First-principles data

[r2SCAN meta-GGA] Ca2Ni2Au [Immm]: bare intraband plasma frequency ħω_p = 3.86 eV, smallest principal value of unscreened ħω_p = 3.48 eV, lowest-energy plasmon = 8.95 eV, LSPR quality factor −ε′/ε″ (λ = 633 nm) = 0.03, opaque-surface solar absorptance α_sol = 44 %, visible transmittance T_vis at a film thickness of 10 nm = 30 %